At the HSE06 level, lanthanum orthotantalate [P2/c] shows a formation enthalpy of -3.41 eV per atom. According to r2SCAN+rVV10, ZnSnSbAs [I2₁2₁2₁] has a vibrational Helmholtz free energy at 50 K of 25 meV/atom, a vibrational Helmholtz free energy at 100 K of 20 meV/atom, a vibrational Helmholtz free energy at 200 K of -4 meV/atom, a vibrational Helmholtz free energy at 298 K of -39 meV/atom, a vibrational Helmholtz free energy at 600 K of -190 meV/atom and a vibrational Helmholtz free energy at 1000 K of -450 meV/atom. At the r2SCAN level, Li3GdP2 [P-3m1] (at 300 K) shows a median heat-carrier MFP of 37 nm, a median group velocity of heat-carrying phonons of 3.0 km/s and a median τph (heat carriers) of 11 ps. At the a hydrogen-like model (on r2SCAN's band mass) level, a H interstitial defect (Hᵢ) in BaSr₃Ti₄O₁₂ [I4mm] (remark: a hydrogen-like estimate) shows a donor CTL below the CB minimum of 0.00 eV and a deepest defect level measured from the nearest band edge of 0.00 eV.